Simulation summary

Sc6Se3TeO2 [C2/m] / SevenNet-l3i5 (machine-learned potential) / formation energy from the elements -1.8 eV atom⁻¹
TiO [P-62m] / r²SCAN / formation energy from the elements -2.8 eV atom⁻¹ [observed: TiO (cubic, Fm-3m): formation enthalpy -519.7 kJ/mol (298 K)]